| Compound | Space group | Case | Method | Remark | Formation energy [eV atom⁻¹] | experiment |
|---|---|---|---|---|---|---|
| Be8CoIrAl2 | P-4m2 | SL with (m, n) = (2, 2) | r2SCAN meta-GGA | - | -0.48 | - |
| HfTi5N5 | C2/m | - | r2SCAN meta-GGA | - | -1.82 | - |
| MnRu3 | P6_3/mmc | - | r2SCAN meta-GGA | - | -0.03 | - |
| tungsten tetraboride | P6_3/mmc | - | HSE06, corrected for spin-orbit coupling | - | -0.23 | - |
| Zr4Ni4LiAg | P4/mnc | - | DFT (PBEsol) | - | -0.34 | - |
| Cd2HgSeTe2 | Cmc2_1 | - | DFT (PBEsol) | - | -0.33 | - |
| Cs2CePm2Se6 | C2/m | - | r2SCAN+rVV10 | - | -1.97 | - |
| MgNb2N3 | P63/mcm | - | DFT (PBEsol) | - | -1.34 | - |
| CaZr5N6 | C2/m | - | r2SCAN meta-GGA | - | -1.88 | - |
| Sr2ZnO3 | Immm | - | DFT-LDA | - | -2.70 | - |
| TaIrCoNi | I-4m2 | - | r2SCAN meta-GGA | - | -0.32 | - |
| Li2AgSiO4 | C2/c | - | r2SCAN meta-GGA | - | -2.06 | - |
| Tl2PtSiS4 | I4/mcm | - | r2SCAN+rVV10 | - | -0.62 | - |
| Ti3Sn7O20 | Cmmm | - | r2SCAN meta-GGA | - | -2.29 | - |
| Pd4GaBi5 | C2/m | - | r2SCAN meta-GGA | - | -0.24 | - |
| Rb2TiSi3O9 | P63/m | - | r2SCAN meta-GGA | - | -2.97 | - |
| Sr4P2Se | Fd-3m | - | r2SCAN+rVV10 | - | -1.50 | - |
| BaPdSi3 | I4mm | - | r2SCAN meta-GGA | - | -0.50 | - |
| TiPtS4 | I4_1md | - | rSCAN | doubtful: it includes the strain energy of another functional's geometry | -0.71 | - |
| BiAsO3 | P2_1/m | - | r2SCAN+rVV10 | - | -1.30 | - |
| Sr2Sc2O5 | Ima2 | - | r2SCAN meta-GGA | - | -3.47 | - |
| Zr3SSe3Te2 | Cm | - | r2SCAN+rVV10 | doubtful: it includes the strain energy of another functional's geometry | -1.44 | - |
| RbMo26Bi4 | P4/mmm | - | r2SCAN meta-GGA | - | 0.04 | - |
| Tl3Sr2YO8 | P2_1/m | - | r2SCAN meta-GGA | - | -2.01 | - |
| IrAsSe | Pbca | - | r2SCAN meta-GGA | - | -0.59 | - |
| tetragonal ZrOS | P4/nmm | - | r2SCAN+rVV10 | - | -2.84 | - |
| Y5InTe4 | I4/m | - | r2SCAN+rVV10 | - | -1.41 | - |
| Sn2Sb2Se5 | P-3m1 | - | r2SCAN meta-GGA | - | -0.33 | Sn2Sb2Se5 (phase not stated): formation enthalpy -0.3899 eV/atom (298 K, EMF) |
| Rb3AmF8 | I4/mmm | - | r2SCAN meta-GGA | - | -3.12 | - |
| GaNb3O9 | Pc | spin-restricted | r2SCAN meta-GGA | - | -2.66 | - |
| uranium trisilicide | Pm-3m | - | rVV10 | - | -0.29 | formation enthalpy -130.6 kJ/mol, or -0.3384 eV/atom (298 K) |
| Na2FeRuO6 | R-3 | - | TM | doubtful: it includes the strain energy of another functional's geometry | -1.25 | - |